DFT results

At the DFT (r2SCAN) level, TaNbNi6 [Pmm2] shows a C44 of 91.7 GPa, a C55 of 72.4 GPa and a C66 of 56.0 GPa.

According to r2SCAN+rVV10 with HSE06 band edges, interstitial Br in Ti2RbBr9 [P2/c] has a (+/0) level relative to the valence band maximum of 1.77 eV, a (+/0) level's depth below the conduction band minimum of 0.93 eV, a (0/-) level relative to the valence band maximum of 2.00 eV and a (0/-) level's depth below the conduction band minimum of 0.69 eV.